Computed values

Within PET-OMat-S (machine-learned potential), rutile VO2 is found to have a unit cell volume (6 atoms) of 61.82 Å³.

Ag3AsS4 [Pmn2_1] was studied in DFT (PBEsol), where its volume of the unit cell equals 347.8 Å³ and its number of formula units Z equals 2.

Within DFT (PBEsol), TiAu3 [I4/mmm] is found to have a volume of the unit cell (Z = 2) of 132.5 Å³.

Within PET-OMat-S (machine-learned potential), CrMn2Ni [P4/mmm] is found to have a cell volume of 48.72 Å³ and a number of atoms in the cell of 4.

Within MACE-MPA-0 (machine-learned potential), Zr2AgAuZn4 [Amm2] is found to have a unit cell volume of 280.5 Å³ and a number of atoms in the cell of 16.

MgZn7S7Se [P3m1] was studied in PET-OMAD-S (machine-learned potential), where its conventional cell volume (16 atoms) equals 319.5 Å³ and its volume per atom equals 19.97 Å³.

Within r2SCAN meta-GGA, pyrochlore Y2Ti2O7 is found to have a volume of the conventional unit cell (88 atoms) of 1029 Å³.

Within r2SCAN meta-GGA, Rb2MnCl4 [Pbam] is found to have a volume of the unit cell (14 atoms) of 417.5 Å³ and a volume per atom of 29.82 Å³.

Within r2SCAN meta-GGA, TiTaVIr [Pmmm] is found to have a volume of the conventional unit cell of 61.04 Å³, a number of atoms in the cell of 4 and a volume per atom of 15.26 Å³.

Within r2SCAN meta-GGA, MgZr8 [I4/mmm] is found to have a volume of the unit cell of 416.9 Å³ and a number of formula units Z of 2.

Within r2SCAN meta-GGA, ScHf3Ga12 [P4mm] is found to have a cell volume V (Z = 1) of 268.3 Å³ and a volume per atom of 16.77 Å³.

AgAu7In2Sb2 [C2/m] was studied in r2SCAN meta-GGA, where its conventional cell volume equals 520.6 Å³, its number of formula units Z equals 2 and its volume per atom equals 21.69 Å³.

trirutile-type Li2TiF6 was studied in HSE06 hybrid DFT, where its conventional cell volume (Z = 2) equals 194.2 Å³.

Within optB88-vdW, SnBiBr [P3m1] is found to have a cell volume V of 103.9 Å³ and a number of formula units Z of 1.

Within r2SCAN meta-GGA, V3SiN [Cmcm] is found to have a unit cell volume (20 atoms) of 224.8 Å³ and a volume per atom of 11.24 Å³.

Na4Cu2MnTiO8 [P-1] was studied in r2SCAN+U, where its cell volume V (16 atoms) equals 166.6 Å³.

Within DFT (PBEsol), PdCuAg3Au3 [C2] (remark: doubtful: it relaxed to a cell whose proportions differ from the given one's by over 8%) is found to have a conventional cell volume (Z = 2) of 253.5 Å³ and a volume per atom of 15.85 Å³.

HoSbTe3 [R-3m] was studied in r2SCAN+D4, where its unit cell volume (hexagonal axes) equals 1019 Å³ and its number of formula units Z equals 6.

MnFeHfSn2 [I-4m2] was studied in PET-OMat-S (machine-learned potential), where its cell volume (10 atoms) equals 190.8 Å³.

NaCa15Y31GeO64 [R3m] was studied in r2SCAN meta-GGA, where its conventional cell volume (hexagonal axes) equals 5258 Å³ and its number of formula units Z equals 3.

Na2Li2SrP2 [R-3m] was studied in PET-MAD-S 1.6 (machine-learned potential), where its unit cell volume (hexagonal axes) equals 439.0 Å³, its number of formula units Z equals 3 and its volume per atom equals 20.90 Å³.

Within r2SCAN meta-GGA, Tl2HfW3O12 [R-3m] is found to have a cell volume (hexagonal axes, 54 atoms) of 844.6 Å³ and a volume per atom of 15.64 Å³.

GeI3 [R-3] was studied in PET-OMat-S+D3(BJ) (machine-learned potential), where its volume of the unit cell (hexagonal axes, 24 atoms) equals 1003 Å³ and its volume per atom equals 41.78 Å³.

Within r2SCAN+rVV10, Mg2InN [P6_3/mmc] is found to have a volume of the unit cell (8 atoms) of 134.4 Å³.

fluorite-type LaH2 [Fm-3m] was studied in r2SCAN+D3, where its cell volume equals 179.3 Å³ and its number of formula units Z equals 4.

Within r2SCAN+rVV10, Mg2HgCdS4 [Pmn21] is found to have a cell volume of 381.6 Å³, a number of formula units Z of 2 and a volume per atom of 23.85 Å³.

CaCdYZn [P4mm] was studied in DFT (PBEsol), where its conventional cell volume (4 atoms) equals 97.04 Å³.

Within r2SCAN meta-GGA, Ba2YBiO6 [C2/m] is found to have a cell volume V of 317.2 Å³ and a number of atoms in the cell of 20.

Within PBE0, LiMgPO4 [Pnma] is found to have a unit cell volume (28 atoms) of 280.0 Å³.

Within r2SCAN+rVV10, In6GaAs7 [R3] is found to have a conventional cell volume (hexagonal axes) of 1144 Å³ and a number of formula units Z of 3.

SiGeO4 [Cmmm] was studied in vdW-DF-cx, where its unit cell volume equals 106.1 Å³ and its number of formula units Z equals 2.

Within r2SCAN+rVV10, SrMg2Ga2N4 [Cm] is found to have a unit cell volume of 229.3 Å³ and a number of formula units Z of 2.